First-principles data

We ran PBEsol on AlNaSe2 [I-42d] and found that its lowest optical phonon at the zone centre (negative if imaginary) is 55.00 cm⁻¹, its mean electronic relative permittivity is 4.869, its long-wavelength refractive index (mean over directions) is 2.207 and its birefringence (extraordinary less ordinary index) is -0.005.
When ordered MgS0.2Se0.8 [I4/mmm] is calculated with r2SCAN, the lowest optical phonon at the zone centre (negative if imaginary) is 69.76 cm⁻¹, the mean electronic relative permittivity is 5.577, the long-wavelength refractive index (mean over directions) is 2.362 and the birefringence (extraordinary less ordinary index) is -0.004.
When PbSi5 [C2/m] is calculated with PET-OMAD-S (machine-learned potential), the lowest optical phonon at the zone centre (negative if imaginary) is 36.62 cm⁻¹.
When H3SBr [R3m] (under uniaxial strain of +1.5% in the [1-100] direction) is calculated with optB88-vdW, the lowest optical phonon at the zone centre (negative if imaginary) is 120.8 cm⁻¹.
We ran r2SCAN on NiV2 [P-3m1] and found that its lowest optical phonon at the zone centre (negative if imaginary) is 138.2 cm⁻¹.
We ran PET-OMAD-S (machine-learned potential) on CuAuCdGeTe4 [I-4] and found that its lowest optical phonon at the zone centre (negative if imaginary) is 27.46 cm⁻¹.
When Zn2CdMgS4 [P-42m] (biaxial ε_∥ = +1%, (001) plane) is calculated with PBEsol, the lowest optical phonon at the zone centre (negative if imaginary) is 68.66 cm⁻¹.
We ran HSE06 on In2BaH2 [P-3m1] and found that its lowest optical phonon at the zone centre (negative if imaginary) is 78.20 cm⁻¹.
When AlGa4ScP6 [P3m1] is calculated with PET-OMat-S (machine-learned potential), the lowest optical phonon at the zone centre (negative if imaginary) is 26.40 cm⁻¹.
We ran PET-MAD-S 1.6 (machine-learned potential) on InCu2AgSe4 [I-42m] and found that its lowest optical phonon at the zone centre (negative if imaginary) is 52.20 cm⁻¹.
When AlO [Imm2] (with the lattice vectors of GaO) is calculated with r2SCAN, the lowest optical phonon at the zone centre (negative if imaginary) is 207.6 cm⁻¹.
We ran MACE-MPA-0 (machine-learned potential) on CoSi [Pnma] (-2.4% biaxial strain in the (001) plane) and found that its lowest optical phonon at the zone centre (negative if imaginary) is 149.0 cm⁻¹.
We ran r2SCAN on Ag3SF [R3] and found that its lowest optical phonon at the zone centre (negative if imaginary) is 52.17 cm⁻¹.
When CdZnHgSe3 [Cc] (under uniaxial strain of +1% in the [010] direction) is calculated with PET-OMat-S (machine-learned potential), the lowest optical phonon at the zone centre (negative if imaginary) is 28.06 cm⁻¹.
When Ta5WV4 [P4/mmm] is calculated with MACE-MPA-0 (machine-learned potential), the lowest optical phonon at the zone centre (negative if imaginary) is 32.40 cm⁻¹.
We ran PBEsol on Al3Ir2Mn [P4/mmm] and found that its lowest optical phonon at the zone centre (negative if imaginary) is 98.99 cm⁻¹.